First-principles data

Na3SbO4 (P2/c), at 300 K
functional: r2SCAN meta-GGA
heat-carrier mean free path (median): 18 nm
median group velocity vg of the heat carriers: 3.4 km s⁻¹
median lifetime of heat-carrying phonons: 5.0 ps

Ca2MnGaS5 (#36), at 300 K
functional: r2SCAN meta-GGA
heat-carrier mean free path (median): 10 nm
median group velocity vg of the heat carriers: 2.1 km s⁻¹
median lifetime of heat-carrying phonons: 4.8 ps